Pb7Bi4Se13 in C2/m, No. 12
functional: r²SCAN+rVV10
electron density of states mass: 0.33 m_e
effective density of conduction states at 300 K: 4.8e+18 per cm³
distance to the next conduction band: 0.11 eV
hole mass: 0.71 m_e
hole density of states mass: 0.85 m_e
effective density of valence states at 300 K: 2e+19 per cm³

Y2Ti2O5S2 in I4/mmm, No. 139
functional: r2SCAN
electron density of states mass: 2.1 m_e
effective density of conduction states at 300 K: 7.7e+19 per cm³
distance to the next conduction band: 0.02 eV
hole mass: 0.84 m_e
hole density of states mass: 2.6 m_e
effective density of valence states at 300 K: 1e+20 per cm³

Cs2K5O2Cl3 in I4/mmm, No. 139
functional: r²SCAN+rVV10
electron density of states mass: 0.45 m_e
effective density of conduction states at 300 K: 7.7e+18 per cm³
distance to the next conduction band: 0.50 eV
hole mass: 2.0 m_e
hole density of states mass: 5.2 m_e
effective density of valence states at 300 K: 3e+20 per cm³

Li2CdFeCl6 in P1
functional: r²SCAN+U
electron density of states mass: 5.3 m_e
effective density of conduction states at 300 K: 3.1e+20 per cm³
distance to the next conduction band of its spin: 0.15 eV
hole mass: 34 m_e
hole density of states mass: 16 m_e
effective density of valence states at 300 K: 1.6e+21 per cm³

Eu(NH3)(BH4)2 in Pnma, No. 62
functional: r2SCAN
electron density of states mass: 1.5 m_e
effective density of conduction states at 300 K: 4.7e+19 per cm³
distance to the next conduction band of its spin: 0.15 eV
distance to the conduction bottom of the other spin: 0.47 eV
hole density of states mass: 35 m_e
effective density of valence states at 300 K: 5.2e+21 per cm³

ZnAt2 in P42/nmc, No. 137
functional: r²SCAN+rVV10
electron density of states mass: 0.16 m_e
effective density of conduction states at 300 K: 1.5e+18 per cm³
distance to the next conduction band: 1.42 eV
hole mass: 1.0 m_e
hole density of states mass: 4.2 m_e
effective density of valence states at 300 K: 2.2e+20 per cm³

KCuO in I4/mmm, No. 139
functional: r2SCAN
electron density of states mass: 1.0 m_e
effective density of conduction states at 300 K: 2.5e+19 per cm³
distance to the next conduction band: 0.72 eV
hole mass: 7.6 m_e
hole density of states mass: 7.6 m_e
effective density of valence states at 300 K: 5.2e+20 per cm³

PbNi2F6 in P-31m, No. 162
functional: r²SCAN+U
electron density of states mass: 13 m_e
effective density of conduction states at 300 K: 1.2e+21 per cm³
distance to the next conduction band of its spin: 0.00 eV
hole mass: 2.1 m_e
hole density of states mass: 3.2 m_e
effective density of valence states at 300 K: 1.4e+20 per cm³

Ca5Cu2Ir2O12 in P1, No. 1
functional: r2SCAN
electron density of states mass: 6.5 m_e
effective density of conduction states at 300 K: 4.1e+20 per cm³
distance to the next conduction band of its spin: 0.16 eV
distance to the conduction bottom of the other spin: 0.02 eV
hole mass: 2.8 m_e
hole density of states mass: 2.5 m_e

crednerite (CuMnO2)
functional: r²SCAN+U
electron density of states mass: 2.0 m_e
effective density of conduction states at 300 K: 6.8e+19 per cm³
distance to the next conduction band of its spin: 1.68 eV
hole mass: 2.2 m_e
hole density of states mass: 5.3 m_e
effective density of valence states at 300 K: 3e+20 per cm³

Tl3Mg2PaS6 in C2/m, No. 12
functional: r2SCAN
electron density of states mass: 3.4 m_e
effective density of conduction states at 300 K: 1.6e+20 per cm³
distance to the next conduction band: 0.10 eV
hole mass: 0.74 m_e
hole density of states mass: 1.1 m_e
effective density of valence states at 300 K: 2.9e+19 per cm³

Bi2NiZrO6 in P21/c
functional: r²SCAN+U
electron density of states mass: 1.6 m_e
effective density of conduction states at 300 K: 5.3e+19 per cm³
distance to the next conduction band of its spin: 0.01 eV
hole mass: 1.7 m_e
hole density of states mass: 1.8 m_e
effective density of valence states at 300 K: 6.1e+19 per cm³

Eu(SeO3)Br in Pnma, No. 62
functional: r2SCAN
electron density of states mass: 21 m_e
effective density of conduction states at 300 K: 2.4e+21 per cm³
distance to the next conduction band of its spin: 0.00 eV
hole mass: 17 m_e
hole density of states mass: 13 m_e
effective density of valence states at 300 K: 1.2e+21 per cm³

Lu2O2(O2) in C2/m, No. 12
functional: r2SCAN
electron density of states mass: 6.3 m_e
effective density of conduction states at 300 K: 3.9e+20 per cm³
distance to the next conduction band: 0.34 eV
hole mass: 2.2 m_e
hole density of states mass: 3.9 m_e
effective density of valence states at 300 K: 2e+20 per cm³

Cu2Ga2Se3S in C2
functional: r2SCAN
electron density of states mass: 0.11 m_e
effective density of conduction states at 300 K: 9e+17 per cm³
distance to the next conduction band: 1.38 eV
hole mass: 0.63 m_e
hole density of states mass: 0.77 m_e
effective density of valence states at 300 K: 1.7e+19 per cm³

C7H5Br2NS in P21/c, No. 14
functional: r²SCAN+rVV10
electron density of states mass: 4.0 m_e
effective density of conduction states at 300 K: 2e+20 per cm³
distance to the next conduction band: 0.00 eV
hole mass: 7.2 m_e
hole density of states mass: 9.8 m_e
effective density of valence states at 300 K: 7.7e+20 per cm³

LiCuSe in Pnma, No. 62
functional: r2SCAN
electron density of states mass: 0.21 m_e
effective density of conduction states at 300 K: 2.5e+18 per cm³
distance to the next conduction band: 0.63 eV
hole mass: 0.71 m_e
hole density of states mass: 1.9 m_e
effective density of valence states at 300 K: 6.5e+19 per cm³

Bi2Ti2O7 in Fd-3m, No. 227
functional: r2SCAN
electron density of states mass: 5.3 m_e
effective density of conduction states at 300 K: 3e+20 per cm³
distance to the next conduction band: 0.00 eV
hole mass: 4.0 m_e
hole density of states mass: 20 m_e
effective density of valence states at 300 K: 2.3e+21 per cm³

BaGeO3 in P-1, No. 2
functional: r2SCAN
electron density of states mass: 0.44 m_e
effective density of conduction states at 300 K: 7.3e+18 per cm³
distance to the next conduction band: 1.03 eV
hole mass: 6.7 m_e
hole density of states mass: 9.3 m_e
effective density of valence states at 300 K: 7.1e+20 per cm³

C4N4S3 in Pbcn, No. 60
functional: r²SCAN+rVV10
electron density of states mass: 9.6 m_e
effective density of conduction states at 300 K: 7.5e+20 per cm³
distance to the next conduction band: 0.00 eV
hole mass: 4.6 m_e
hole density of states mass: 8.8 m_e
effective density of valence states at 300 K: 6.5e+20 per cm³

CrGeNbO6 in P42nm
functional: r²SCAN+U
electron density of states mass: 3.4 m_e
effective density of conduction states at 300 K: 1.6e+20 per cm³
distance to the next conduction band of its spin: 0.39 eV
hole mass: 3.4 m_e
hole density of states mass: 4.5 m_e
effective density of valence states at 300 K: 2.4e+20 per cm³

C15H11N5O in P-1, No. 2
functional: r²SCAN+rVV10
electron density of states mass: 7.6 m_e
effective density of conduction states at 300 K: 5.3e+20 per cm³
distance to the next conduction band: 0.17 eV
hole mass: 3.0 m_e
hole density of states mass: 4.4 m_e
effective density of valence states at 300 K: 2.3e+20 per cm³

Pb2LaSbO6 in R-3, No. 148
functional: r2SCAN
electron density of states mass: 1.0 m_e
effective density of conduction states at 300 K: 2.6e+19 per cm³
distance to the next conduction band: 1.04 eV
hole mass: 1.6 m_e
hole density of states mass: 5.5 m_e
effective density of valence states at 300 K: 3.3e+20 per cm³

Sc4O4S3 in Amm2, No. 38
functional: r2SCAN
electron density of states mass: 2.1 m_e
effective density of conduction states at 300 K: 7.4e+19 per cm³
distance to the next conduction band: 0.51 eV
hole mass: 0.71 m_e
hole density of states mass: 0.92 m_e
effective density of valence states at 300 K: 2.2e+19 per cm³